Simulation summary

Hg$_3$O$_2$ (R32, No. 155)
functional: HSE06
calculated least direct gap: 2.27 eV